Computed values

Rb3NaU3S8 (space group R-3m) | r²SCAN+rVV10 | E_VBM − E_VBM(opposite spin): 1.45 eV | width of the fully spin-polarized energy window above the CBM: 0.93 eV
LiV2O3(PO4) (space group P21) | r²SCAN+U | E_VBM − E_VBM(opposite spin): 1.49 eV | width of the fully spin-polarized energy window above the CBM: 0.89 eV
Ac₂MnInO₆ (space group C2/m) | r²SCAN+U | E_VBM − E_VBM(opposite spin): 1.53 eV | width of the fully spin-polarized energy window above the CBM: 1.73 eV
C14H16CoN6O4S2 (space group P-1) | r²SCAN+rVV10 | E_VBM − E_VBM(opposite spin): 0.42 eV | width of the fully spin-polarized energy window above the CBM: 0.51 eV
Cs₂AgNpI₆ (space group P3̄m1) | r²SCAN+U | E_VBM − E_VBM(opposite spin): 0.23 eV | width of the fully spin-polarized energy window above the CBM: 0.30 eV
KNaGdNbO₅ (space group P4/nmm) | r2SCAN | E_VBM − E_VBM(opposite spin): 0.58 eV | width of the fully spin-polarized energy window above the CBM: 0.16 eV